According to r2SCAN+rVV10, RbSn3As3 in Pnma has a volume of the unit cell (Z = 4) of 840.6 Å³ and a volume per atom of 30.02 Å³.

At the DFT-HSE06 level, PZT 80/20 (Pb5Zr4TiO15) in Cm shows a volume of the unit cell (50 atoms) of 715.5 Å³.

At the DFT-PBEsol level, SrMg2As2O8 in R-3 shows a volume of the unit cell (hexagonal axes) of 471.0 Å³ and a number of formula units Z of 3.

At the GFN1-xTB (tight binding) level, fcc iridium in Fm-3m shows a volume of the unit cell of 60.99 Å³, a number of atoms in the cell of 4 and a volume per atom of 15.25 Å³.

At the DFT-r2SCAN level, Sr2AgZn in Amm2 shows a volume of the unit cell of 253.2 Å³ and a number of formula units Z of 2.

According to MACE-MPA-0+D3(BJ) (machine-learned potential), AgGaSTe in Cc has a volume of the unit cell of 406.1 Å³ and a number of formula units Z of 4.

At the DFT-PBEsol level, TaV5N10 in Cm shows a volume of the unit cell (Z = 2) of 345.4 Å³ and a volume per atom of 10.79 Å³.

At the DFT-r2SCAN level, MoRu3Ga2 in P4/mmm shows a volume of the unit cell (6 atoms) of 83.22 Å³.

According to DFT-PBEsol, Bi4Se4I3Br in Pm has a volume of the unit cell of 377.2 Å³ and a number of atoms in the cell of 12.

At the r2SCAN+rVV10 level, barium yttrium oxide (BaY2O4) in Pnma shows a volume of the unit cell of 432.3 Å³, a number of atoms in the cell of 28 and a volume per atom of 15.44 Å³.

At the OFR2 level, ScY2AlN4 in R-3m shows a volume of the unit cell (hexagonal axes) of 290.1 Å³ and a number of atoms in the cell of 24.

At the DFT-HSE06 level, LiCd2GaS4 in I-42m shows a volume of the unit cell (16 atoms) of 364.8 Å³.

At the GFN1-xTB (tight binding) level, InAl2BP4 in Pm shows a volume of the unit cell of 321.4 Å³ and a number of atoms in the cell of 16.

According to PET-OMat-S (machine-learned potential), LaCu2 in P6/mmm has a volume of the unit cell of 62.13 Å³ and a number of formula units Z of 1.

At the PBE0 level, Rb3Ti3O(PO4)3(P2O7) in Pca2_1 shows a volume of the unit cell of 1726 Å³ and a number of formula units Z of 4.

According to PET-OMat-S (machine-learned potential), TiTaO4 in Cmmm has a volume of the unit cell of 137.5 Å³ and a number of formula units Z of 2.

According to DFT-r2SCAN, BaRhIn4 in Pmma has a volume of the unit cell of 307.3 Å³, a number of atoms in the cell of 12 and a volume per atom of 25.61 Å³.

According to DFT-r2SCAN, FeTi2Si2 in P4/mbm (remark: doubtful) has a volume of the unit cell of 140.3 Å³, a number of atoms in the cell of 10 and a volume per atom of 14.03 Å³.

According to DFT-PBEsol, HfZrCu3 in Cmcm has a volume of the unit cell of 308.6 Å³ and a number of formula units Z of 4.

At the rSCAN level, rock-salt MgS in Fm-3m shows a volume of the unit cell (8 atoms) of 140.4 Å³.

According to DFT-r2SCAN, CSi4 in I-4m2 has a volume of the unit cell of 314.9 Å³ and a number of formula units Z of 4.

At the PET-OMat-S+D3(BJ) (machine-learned potential) level, Sn2TiGeS4Se4 in C2 (remark: doubtful: it relaxed to a cell whose proportions differ from the given one's by over 8%) shows a volume of the unit cell of 633.1 Å³ and a number of formula units Z of 2.

At the BLYP+D4 level, cubic lanthanum aluminate in Pm-3m shows a volume of the unit cell of 54.81 Å³, a number of atoms in the cell of 5 and a volume per atom of 10.96 Å³.

According to PBE+U, Li2Mn3BiO8 in R-3m has a volume of the unit cell (hexagonal axes) of 505.3 Å³, a number of formula units Z of 3 and a volume per atom of 12.03 Å³.